{"formula": "trigonal ThPo2", "sg": "P-3m1", "xc": "HSE06", "computed monolayer energy gap [eV]": 1.80}
{"formula": "RhGeSbO6", "sg": "P-31c", "xc": "r2SCAN", "bulk/shear modulus ratio": 1.80, "P-wave velocity V_P [km s⁻¹]": 7.33, "S-wave velocity V_S [km s⁻¹]": 4.14, "mean acoustic wave velocity [km s⁻¹]": 4.61, "Θ_D [K]": 627, "minimum lattice thermal conductivity [W/(m K)]": 1.8}
{"formula": "Bi7ScTi6O24", "sg": "P1", "xc": "r2SCAN", "hole effective mass at 8° from the b axis [m0]": 2.5, "valence-band hole effective mass at an angle of 8° to a [m0]": 8.7}
{"formula": "HgCdOSe", "sg": "Pca21", "case": "electrons", "xc": "HSE06+SOC", "900 K Seebeck coefficient when doped to 1e+18 carriers per cubic centimeter [μV/K]": -108, "900 K Seebeck coefficient when doped to 1e+19 carriers per cubic centimeter [μV/K]": -107}
{"formula": "triclinic Sr6Nb2O11", "sg": "P1", "xc": "r2SCAN", "cell volume per atom [Å3/atom]": 15.4}
{"formula": "orthorhombic MgIrO4", "sg": "Pnc2", "case": "at 600 K", "xc": "r2SCAN", "phonon frequency below which 50% of the heat is carried for a grain size of 100 nm [cm-1]": 100, "phonon frequency below which 90% of the heat is carried for a grain size of 100 nm [cm-1]": 226}
{"formula": "triclinic CdC2O4·3H2O", "sg": "P-1", "xc": "r2SCAN+rVV10", "stiffness coefficient c24 [GPa]": -3.8, "stiffness coefficient c25 [GPa]": 6.5, "stiffness coefficient c26 [GPa]": -2.9, "stiffness coefficient c34 [GPa]": -2.1, "stiffness coefficient c35 [GPa]": 7.6, "stiffness coefficient c36 [GPa]": -4.3}
{"formula": "tetragonal MgZn2BeO4", "sg": "I-42m", "xc": "HSE06", "computed smallest valence-to-conduction band separation at the same k-point [eV]": 3.99, "computed SOC-corrected band gap [eV]": 3.99}
{"formula": "HfTi3Bi", "sg": "C2/m", "xc": "r2SCAN", "Drude plasma energy ħΩ_p [eV]": 1.89, "r.m.s. Fermi speed [×10⁵ m/s]": 2.39, "resistivity–mean free path product (ρλ) [×10⁻¹⁶ Ω m²]": 35.6, "lowest Drude plasma frequency [eV]": 1.29, "Drude plasma energy (maximum over directions) [eV]": 2.29, "ρλ product along the best axis [×10⁻¹⁶ Ω m²]": 23.7}
{"formula": "monoclinic HfTi2SiO8", "sg": "P2/m", "case": "Si(Ti)×, 48-atom cell, from the pure elements", "xc": "PBEsol", "formation energy E_f [eV]": 1.61}
{"formula": "tetragonal Pr2Ni2In", "sg": "P4/mbm", "xc": "r2SCAN", "N(E_F) [per eV per atom]": 0.65}
{"formula": "MnCo6Al5", "sg": "Cmmm", "case": "(001) surface, ending in MnAl2 over 3 Co", "xc": "r2SCAN", "work function φ [eV]": 3.35}
{"formula": "rhombohedral ZrHSeBr", "sg": "R3m", "xc": "r2SCAN+rVV10", "magnitude of e²qQ/h at the H site [MHz]": 0.043, "position of the highest-frequency peak in the hydrogen NQR spectrum [MHz]": 0.033, "V_zz at the Se nucleus [×10²¹ V/m²]": -2.26, "asymmetry parameter of the electric field gradient at Se": 0.00, "V_zz at the Br nucleus [×10²¹ V/m²]": 6.85, "asymmetry parameter of the electric field gradient at Br": 0.00}
{"formula": "orthorhombic SrS3", "sg": "Aea2", "case": "conduction-band electrons", "xc": "r2SCAN+SOC", "600 K Seebeck coefficient when doped to 1e+18 carriers per cubic centimeter [μV/K]": -682, "600 K Seebeck coefficient when doped to 1e+19 carriers per cubic centimeter [μV/K]": -484, "600 K Seebeck coefficient when doped to 1e+20 carriers per cubic centimeter [μV/K]": -291, "600 K Seebeck coefficient when doped to 1e+21 carriers per cubic centimeter [μV/K]": -120}
{"formula": "monoclinic BaMnNpO5", "sg": "C2/c", "xc": "r2SCAN+U", "depth of the other spin channel's band edge below the valence band maximum [eV]": 1.19, "spin splitting between the conduction band edges [eV]": 0.57}
{"formula": "rhombohedral Au3TaSSe3", "sg": "R3m", "xc": "r2SCAN+D3(BJ)-ATM", "lowest optical-branch frequency at the BZ center (negative for an imaginary mode) [cm-1]": 22.46}